Calculated properties

r2SCAN+rVV10 gives CaAgBi [P6_3/mmc] an E_form of -0.61 eV/atom. HSE06 predicts that LuAuOS [Cmme] has an E_form of -1.97 eV/atom. OFR2 gives TiIrGe [P-6m2] an E_form of -0.72 eV/atom. r2SCAN gives Ba3Sc2H2O5 [I4/mmm] an E_form of -2.79 eV/atom. r2SCAN gives YNb2Al4 [I4/mmm] an E_form of -0.49 eV/atom. r2SCAN predicts that CaAgP [P-62m] has an E_form of -0.88 eV/atom. PBEsol gives B3AlAsSb3 [R3m] an E_form of 0.37 eV/atom. r2SCAN gives Hf2NiAu [P4mm] an E_form of -0.41 eV/atom. r2SCAN gives ScCoPtGa [F-43m] an E_form of -0.78 eV/atom. r2SCAN predicts that Sc4InBiN2 [P-6m2] has an E_form of -1.31 eV/atom. WC gives NaRbTeSe [P3m1] an E_form of -0.70 eV/atom. r2SCAN gives Sc6P3TeS2 [C2/m] an E_form of -1.80 eV/atom.